First-principles data

At the r²SCAN+rVV10 level, lithium lead fluoride (LiPbF₃) (P6₃mc, #186) shows a magnetization M of 0.0 Bohr magnetons per atom.
According to r²SCAN+rVV10, CrTe₂Cl (Cmcm, #63) has a magnetization M of 0.0 Bohr magnetons per atom.
According to PBEsol, hafnium vanadium nitride (HfV₃N₄) (Cmmm, #65) (lattice fixed to that of HfTi₃N₄) (remark: doubtful) has a magnetization M of 0.2 Bohr magnetons per atom.
At the PBE level, beryllium titanium oxide (Be₂Ti₂O₅) (C2/m, #12) shows a magnetization M of 0.0 Bohr magnetons per atom.
According to r²SCANh, cesium rubidium silver fluoride (CsRbAgF₆) (I-4m2, #119) has a magnetization M of 0.0 Bohr magnetons per atom.
At the r²SCAN+D4 level, Zn₂GaSbN₄ (I-4, #82) shows a magnetization M of 0.0 Bohr magnetons per atom.
At the r²SCAN+D4 level, Lu(OH)Cl₂ (P-1, #2) shows a magnetization M of 0.0 Bohr magnetons per atom.
According to r²SCAN+rVV10, rubidium nickel selenide (RbNi₂Se₃) (R-3m, #166) has a magnetization M of 0.0 Bohr magnetons per atom.
According to r2SCAN, magnesium tantalum hydride (Mg₂Ta₇H₁₁) (C2, #5) has a magnetization M of 0.0 Bohr magnetons per atom.
According to r2SCAN, BaZnB2O5 (C2) has a magnetization M of 0.0 Bohr magnetons per atom.
According to PBE, the La-Rh-Pt-Ga compound LaRhPtGa₃ (P-6m2, #187) has a magnetization M of 0.0 Bohr magnetons per atom.
According to WC, CoPt (Pm-3m) has a magnetization M of 1.1 Bohr magnetons per atom. When CoPt (CuAu type, P4/mmm) is measured, the saturation moment per atom is 1 μB (0 K, ordered state).